DFT results

Q: What does r2SCAN give for orthorhombic Ba6 Mg5 Zn1 (space group Cmmm, no. 65) (remark: metallic, and in good metals electrons carry most of the heat)?
A: The bulk over shear modulus is 1.69, the longitudinal sound speed is 2.98 km/s, the transverse sound speed is 1.72 km/s, the mean sound speed is 1.91 km/s, the Debye temperature is 165 K and the minimum lattice thermal conductivity is 0.30 W/(m K).

Task: estimate the r2SCAN result for monoclinic Al1 Ge6 Nd2 (space group C2/m, no. 12) (remark: metallic, and in good metals electrons carry most of the heat).
Answer: bulk over shear modulus 1.73, longitudinal sound speed 4.63 km/s, transverse sound speed 2.65 km/s, mean sound speed 2.94 km/s, Debye temperature 317 K and minimum lattice thermal conductivity 0.72 W/(m K)

Q: What does r2SCAN give for monoclinic Co1 Mn2 Se4 (space group C2/m, no. 12) (remark: metallic, and in good metals electrons carry most of the heat)?
A: The bulk over shear modulus is 2.40, the longitudinal sound speed is 4.32 km/s, the transverse sound speed is 2.24 km/s, the mean sound speed is 2.50 km/s, the Debye temperature is 280 K and the minimum lattice thermal conductivity is 0.69 W/(m K).

Task: estimate the r2SCAN result for orthorhombic Gd3 Ru4 Si12 (space group Cmce, no. 64) (remark: metallic, and in good metals electrons carry most of the heat).
Answer: bulk over shear modulus 1.49, longitudinal sound speed 6.66 km/s, transverse sound speed 3.96 km/s, mean sound speed 4.39 km/s, Debye temperature 517 K and minimum lattice thermal conductivity 1.3 W/(m K)

Task: estimate the r2SCAN result for La2NiZn (space group P21/m) (remark: metallic, and in good metals electrons carry most of the heat).
Answer: bulk over shear modulus 3.52, longitudinal sound speed 2.80 km/s, transverse sound speed 1.27 km/s, mean sound speed 1.44 km/s, Debye temperature 145 K and minimum lattice thermal conductivity 0.34 W/(m K)

Task: estimate the r2SCAN result for tetragonal Al2 Fe1 Pd9 (space group P4/mmm, no. 123) (remark: metallic, and in good metals electrons carry most of the heat).
Answer: bulk over shear modulus 3.21, longitudinal sound speed 5.04 km/s, transverse sound speed 2.37 km/s, mean sound speed 2.66 km/s, Debye temperature 326 K and minimum lattice thermal conductivity 0.92 W/(m K)

Q: What does r2SCAN give for hexagonal Pd1 Sb2 Zr6 (space group P-62m, no. 189) (remark: metallic, and in good metals electrons carry most of the heat)?
A: The bulk over shear modulus is 1.90, the longitudinal sound speed is 5.24 km/s, the transverse sound speed is 2.92 km/s, the mean sound speed is 3.25 km/s, the Debye temperature is 345 K and the minimum lattice thermal conductivity is 0.79 W/(m K).

Task: estimate the r2SCAN+rVV10 result for tetragonal La1 Se5 Sr4 (space group I4/mmm, no. 139) (remark: metallic, and in good metals electrons carry most of the heat).
Answer: bulk over shear modulus 1.59, longitudinal sound speed 4.40 km/s, transverse sound speed 2.58 km/s, mean sound speed 2.86 km/s, Debye temperature 274 K and minimum lattice thermal conductivity 0.55 W/(m K)